Sn3PdY4 (space group #25); r2SCAN meta-GGA; states at the Fermi level per eV per atom of its element (Y 4d): 0.78; states at the Fermi level per eV per atom of its element (Pd 4d): 0.14; states at the Fermi level per eV per atom of its element (Sn 5s): 0.011; states at the Fermi level per eV per atom of its element (Sn 5p): 0.39
K4BaV2S8 (space group Ibam); r2SCAN+rVV10; rms displacement along one axis at 298 K (K): 0.167 Å; rms displacement along one axis at 298 K (Ba): 0.116 Å; rms displacement along one axis at 298 K (V): 0.108 Å; rms displacement along one axis at 298 K (S): 0.144 Å
SnCu2Te4 (space group #121); HSE06 hybrid DFT; computed band gap: 0.0 eV
Fm-3m Co2MnSi(110) on Cc Ga2Se3(010); r2SCAN+rVV10 (remark: this method failed a lab check: work of separation); work of separation: 1.67 J/m²
Cu7Si2 (space group #164); r2SCAN meta-GGA; nearest neighbours (Cu–Si): 2.40 Å; nearest neighbours (Cu–Cu): 2.42 Å
L11 AgPt, (01-12) surface plane, AgPt termination above AgPt; r2SCAN meta-GGA; surface energy: 1.3 J/m²
Pb2SeTe (space group #156); r2SCAN+rVV10; energy of formation: -0.4 eV per atom
PdMg2Sc (space group #216); r2SCAN meta-GGA; mean Bader charge (Sc): 1.36 e; mean Bader charge (Mg): 1.21 e; mean Bader charge (Pd): -3.77 e
WLaGe3 (space group #194); r2SCAN meta-GGA; elastic constant (C11): 229 GPa; elastic constant (C12): 77.1 GPa; elastic constant (C13): 65.3 GPa; elastic constant (C33): 222 GPa; elastic constant (C44): 76.9 GPa
NOCl (space group P21/c); r2SCAN+rVV10; electron density of states mass: 5.4 m_e; effective density of conduction states at 300 K: 3.2e+20 per cm³; distance to the next conduction band: 0.26 eV; hole mass: 3.3 m_e; hole density of states mass: 5.9 m_e; effective density of valence states at 300 K: 3.6e+20 per cm³
Pb4ZrSb3O13 (space group R3m); r2SCAN meta-GGA; quadrupole coupling size (Sb): 100 MHz; highest NQR line (Sb): 29.8 MHz
CrHf3Se6 (space group R-3); r2SCAN meta-GGA; sizes of spin moments (with spin-orbit coupling, Cr): 3.73 μB
Al6Fe6Ca (space group #71); r2SCAN meta-GGA; energy of formation: -0.2 eV per atom
GaS2 (space group #2); DSH; computed smallest direct gap: 2.766 eV
CoTbC (space group #131); r2SCAN meta-GGA; elastic constant (C11): 335 GPa; elastic constant (C12): 41.2 GPa; elastic constant (C13): 69.0 GPa; elastic constant (C33): 219 GPa; elastic constant (C44): 50.5 GPa; elastic constant (C66): 35.5 GPa
BiLi2CsI6 (space group #148); r2SCAN+rVV10; hole mass (in the ab plane): 1.6 m_e; hole mass (along c): 47 m_e
AuSr2Ge2Si (space group #69); r2SCAN meta-GGA; states at the Fermi level: 0.13 per eV per atom
CaLaAgTe2Se (space group Cmcm), at 300 K; r2SCAN+rVV10; frequency below which heat is carried (50%): 34 cm-1; frequency below which heat is carried (90%): 108 cm-1
Sc2YSiC (space group #123); r2SCAN meta-GGA; unscreened plasma energy of free electrons: 3.11 eV; lowest plasmon: 0.62 eV; interband onset: 0.65 eV; width of clear window above plasmon: 0.03 eV; sunlight absorbed by an opaque piece: 55 %; daylight through a 10 nm film: 30 %
Zn4Pd4Y3 (space group #71); r2SCAN meta-GGA; states at the Fermi level per eV per atom of its element (Y 4d): 0.70; states at the Fermi level per eV per atom of its element (Pd 4d): 0.12; states at the Fermi level per eV per atom of its element (Zn 3d): 0.007
Al3GaAs4 (space group #215), europium substitutional on gallium (Eu_Ga); r2SCAN with HSE06 band edges; transition level above valence band (0/-1): 0.88 eV; transition level below conduction band (0/-1): 1.02 eV
Zr2Hf2Sc (space group #12); DFT (PBEsol); volume: 22 Å³ per atom
HfMnRuRh (space group F-43m); r2SCAN meta-GGA; volume: 16 Å³ per atom
indium gallium zinc oxide (space group #10), silicon substitutional on gallium next to a gallium vacancy (Si_Ga–V_Ga), ordered alloy phase; PBE0 (remark: the host may rearrange around Si_Ga–v_Ga(+1); Si_Ga–v_Ga can rearrange into a lower defect; the host may rearrange around v_Ga(0); v_Ga can rearrange into a lower defect); binding energy (positive if they attract) (Si_Ga(+1) + v_Ga(0) → Si_Ga–v_Ga(+1)): 0.75 eV
baddeleyite-type niobium(V) oxynitride (space group #14), tungsten substitutional on niobium (W_Nb); r2SCAN with HSE06 band edges (remark: further charges may be stable); unpaired electrons (charge +1): 0.00; unpaired electrons (charge 0): 1
HfSe3 (space group P21/m); HSE06+D3; net moment: 0.0 μB per atom
R-3m CuAlO2(01-12) on P63/mmc AgAlO2(10-10); r2SCAN+rVV10; work of separation: 1.44 J/m²; shortest distance across: 1.85 Å; interface dipole: 0.590 eV
YNbON2 (space group Pmc21); r2SCAN meta-GGA; electron mass (along c): 0.68 m_e; electron mass (along a): 1.0 m_e; electron mass (along b): 9.7 m_e
Cd2TeS (space group #156); HSE06+D3; energy of formation: -0.6 eV per atom
ReNClF5 (space group #11); r2SCAN+rVV10; energy above hull: 110 meV/atom; cohesive energy: 4.05 eV/atom; density: 4.48 g/cm³; formation energy with spin-orbit coupling: -1.722 eV/atom
TaU2S6 (space group #14); r2SCAN meta-GGA; electron density of states mass: 5.5 m_e; effective density of conduction states at 300 K: 3.2e+20 per cm³; distance to the next conduction band of its spin: 0.00 eV; hole mass: 2.2 m_e; hole density of states mass: 4.9 m_e; effective density of valence states at 300 K: 2.7e+20 per cm³
BeAs2 (space group #15), silicon substitutional on arsenic (Si_As), Wyck. 8f, x/a = 0.24, y/b = 0.31, z/c = 0.25; HSE06 hybrid DFT; transition level above valence band (0/-1): 0.03 eV; transition level below conduction band (0/-1): 0.98 eV